DFT results

Formula; Symmetry; Case; Theory; Remark; Result; expt.
HfSiO4; I41/amd; interstitial Zn, in the growth that favours it most; r²SCAN with HSE06 band edges; further charges may be stable; "defect formation energy of the +2 charge state for E_F at the valence band edge -3.85 eV; defect formation energy of the +1 charge state for E_F at the valence band edge 1.60 eV; defect formation energy of the 0 charge state for E_F at the valence band edge 6.74 eV"; -
Bi2MoO6; Cmce, No. 64; -; r²SCAN with spin–orbit coupling; The undoped crystal's own electrons and holes change the coefficient by 10 μV/K or more up to 10¹⁹ per cm³ at 600 K and up to 10²⁰ at 900 K, and the second set's often at heavier doping and lower temperature too. Those values, of which some even have their sign reversed, hang on the gap, and on giving electrons and holes the same relaxation time. r2SCAN usually makes a gap too narrow; "intrinsic c-axis conductivity normalised by the relaxation time τ at 300 K 0.00098 ×10¹⁸ per Ω m s; intrinsic c-axis conductivity normalised by the relaxation time τ at 600 K 0.27 ×10¹⁸ per Ω m s; intrinsic c-axis conductivity normalised by the relaxation time τ at 900 K 2.0 ×10¹⁸ per Ω m s"; -
MgIn2O4; Imma, No. 74; -; r2SCAN; -; "c-axis hole effective mass 2.1 m₀; effective hole mass parallel to b 4.3 m₀; effective hole mass parallel to a 4.4 m₀"; -
Ag3Ga2AlSe6; I-4, No. 82; -; r2SCAN; -; static dielectric constant κ 9.8; -
CaRuIrC2; I-4m2, No. 119; -; r2SCAN; -; "unscreened Drude plasma frequency ħω_p 3.87 eV; smallest principal Drude plasma energy ħω_p 3.64 eV; lowest plasmon excitation energy 13.18 eV; percentage of solar radiation absorbed by an opaque slab 58 %; daylight transmittance of a 10 nm film 34 %; spectral width of the indefinite-permittivity range 0.00 eV"; -
Mg3ZnO4; Pmmm, No. 47; H in an interstitial position (H_i), in the growth that favours it most; r²SCAN with HSE06 band edges; -; "defect formation energy of the +1 charge state for E_F at the valence band edge -0.58 eV; defect formation energy of the -1 charge state for E_F at the valence band edge 7.77 eV"; -
NdIrGe; Pnma, No. 62; -; r2SCAN; -; "unscreened plasma frequency 3.64 eV; RMS Fermi velocity 4.28 ×10⁵ m/s; λ × ρ_0 17.0 ×10⁻¹⁶ Ω m²; minimum plasma energy ħω_p 3.13 eV; largest intraband plasma frequency 4.10 eV; resistivity–mean free path product along the best axis 14.0 ×10⁻¹⁶ Ω m²"; -
SbSe; Imm2, No. 44; negative charge carriers (e⁻); HSE06 with spin–orbit coupling; -; "Seebeck coefficient at 900 K and a carrier concentration of 1e+18 cm⁻³ -8 μV K⁻¹; Seebeck coefficient at 900 K and a carrier concentration of 1e+19 cm⁻³ -30 μV K⁻¹; Seebeck coefficient at 900 K and a carrier concentration of 1e+20 cm⁻³ -157 μV K⁻¹; Seebeck coefficient at 900 K and a carrier concentration of 1e+21 cm⁻³ -80 μV K⁻¹"; -
Ce5ZrN6; C2/m; -; r2SCAN; -; "saturation magnetic polarisation J_s 0.21 T; spin polarisation at the Fermi level 57 %"; -
BaAl2PbO6; R-3; -; HLE16; doubtful; harmonic average of the effective mass of holes over crystal directions 2.715 m₀; -
RbV2AsO8; P-3, No. 147; -; HSE06; -; calculated energy gap 4.21 eV; -
Ba2Pd4GaSb3; P-4m2, No. 115; -; r2SCAN; -; "gallium 4p occupation number per atom 2.1; antimony 5s occupation number per atom 1.6; E_F-referenced center of mass of the occupied Sb 5s partial DOS -9.61 eV; antimony 5p occupation number per atom 3.7; E_F-referenced center of mass of the occupied Sb 5p partial DOS -3.02 eV"; -
WMo2S2Se4; Cm, No. 8; -2.4% biaxial strain in the (001) plane; rev-vdW-DF2; -; mean atomic volume 19.1 Å³/atom; -
BaAu2S2; I41/amd, No. 141; -; r²SCAN with spin–orbit coupling; -; S (undoped, τ ∝ 1/DOS, 900 K) -865 μV K⁻¹; -
MnAlSi; Pnma, No. 62; at 600 K; r2SCAN; -; "ω at 50% κ_ph accumulation (100 nm grains) 179 cm^-1; ω at 90% κ_ph accumulation (100 nm grains) 336 cm^-1"; -
Magnéli phase V4O7; -; -; LDA; -; "longitudinal velocity of sound 8.41 km/s; transverse elastic wave velocity 4.45 km/s; Debye characteristic temperature 702 K"; Debye temperature 729 K
BaTa2O6(10-12) surface; P-31m, No. 162; -; r2SCAN; -; surface energy σ 0.72 J m⁻²; -
CsBaMnS4; P21/m, No. 11; -; r²SCAN with spin–orbit coupling; -; m_orb(Mn) for M ∥ b -0.007 μB; -
Be2Zn3S4Te; R3m; -; PBEsol; -; θ_D from elastic constants 383.6 K; -
Ta2Fe3Co; P63/mmc, No. 194; -; PBEsol; -; "isotropic aggregate V_S 2.970 km/s; θ_D from elastic constants 427.1 K"; -
YBiO3; R3c; Sn on Bi's site, in the growth that favours it most; r²SCAN with HSE06 band edges; -; "defect formation energy of the 0 charge state for E_F at the valence band edge 2.18 eV; defect formation energy of the -1 charge state for E_F at the valence band edge 4.15 eV"; -
BeSnAsP; I212121, No. 24; -; HSE06 with spin–orbit coupling; -; undoped electrical conductivity over relaxation time at 900 K 0.0017 ×10¹⁸ per Ω m s; -
alpha-SnS; -; Sn self-interstitial (Sn_i), in the growth that favours it most; r²SCAN+rVV10 with HSE06 band edges; -; "defect formation energy of the +3 charge state for E_F at the valence band edge 1.18 eV; defect formation energy of the +2 charge state for E_F at the valence band edge 1.33 eV; defect formation energy of the +1 charge state for E_F at the valence band edge 2.25 eV; defect formation energy of the 0 charge state for E_F at the valence band edge 2.81 eV; defect formation energy of the -1 charge state for E_F at the valence band edge 4.17 eV; defect formation energy of the -2 charge state for E_F at the valence band edge 5.08 eV"; -
MgMn2Rh3(101) surface; P4/mmm, No. 123; 11.4 Å film; r2SCAN; -; surface energy σ 2.02 J m⁻²; -
Be(NH3)2Cl2; P21/c, No. 14; -; r²SCAN+rVV10; -; "nitrogen 2p occupation number per atom 4.3; mean energy of the filled nitrogen 2p states measured from the valence band edge -4.90 eV; hydrogen 1s occupation number per atom 0.5; mean energy of the filled hydrogen 1s states measured from the valence band edge -5.82 eV; chlorine 3p occupation number per atom 5.5; mean energy of the filled chlorine 3p states measured from the valence band edge -0.84 eV"; -
orthorhombic epsilon-Ga2O3; -; -; r2SCAN; -; energy separation between the two highest valence bands 0.00 eV; -
CsCdPdBr6; C2; -; r²SCAN+rVV10; -; heat of formation -0.92 eV/atom; -
Ta4H3; I-43d, No. 220; -; r2SCAN; -; bulk modulus B 217 GPa; -
L12 Cu3Ag; -; -; r2SCAN; -; "centroid of the Cu-projected phonon DOS 149 cm^-1; centroid of the Ag-projected phonon DOS 140 cm^-1"; -
CsLuMnSe3; Cmcm, No. 63; -; r²SCAN+rVV10; -; "energy above the ground-state hull 0.0 meV/atom; E_coh per atom 4.48 eV/atom; crystal density 5.68 g/cm^3"; -
RuSi(100) covered by LaTe(100); -; -; r²SCAN+rVV10; this method failed a lab check: work of separation; work of separation per unit area 2.64 J m⁻²; -
Sr2CrZrO6; I4/m, No. 87; -; r²SCAN+U shifted to the HSE06 gap; -; "long-wavelength refractive index 2.17; ε_inf 4.70; real refractive index (589 nm) 2.27; long-wavelength Δn 0.142; birefringence at 589 nm 0.221; direct absorption edge (α = 1 μm⁻¹) 2.77 eV"; -